Calculated properties

PBEsol gives CsLaO2 (R-3m, No. 166) (remark: without LO-TO splitting) a highest-frequency Γ mode without LO–TO splitting of 409 1/cm.

r²SCAN gives Ni5Pd (P-6m2, No. 187) (remark: doubtful: the result may have an error that comes from the set-up or the analysis; without LO-TO splitting) a highest-frequency Γ mode without LO–TO splitting of 268 1/cm.